Q: What does r2SCAN+rVV10 give for PtGe₂ (101) [Pnnm] on a ZnSnSb₂ (100) [I4̄2d] substrate (remark: this method failed a lab check: work of separation)?
A: The work of separation W_sep is 1.02 J/m2.

Task: estimate the r2SCAN+rVV10 result for Cr (110) [Im3̄m] on an As₂S₃ (010) [P2₁/c] substrate (remark: this method failed a lab check: work of separation).
Answer: work of separation W_sep 2.46 J/m2

Task: estimate the r2SCAN+rVV10 result for TaTe₄ (100) [P4/mcc] on a TaC (100) [Fm3̄m] substrate.
Answer: work of separation W_sep 0.78 J/m2, shortest interatomic distance across the interface 2.96 Å and contact potential difference 1.15 eV

Task: estimate the r2SCAN+rVV10 result for YbHg (100) [Pm3̄m] on a KLaO₂ (101̄4) [R3̄m] substrate (remark: this method failed a lab check: work of separation).
Answer: work of separation W_sep 1.16 J/m2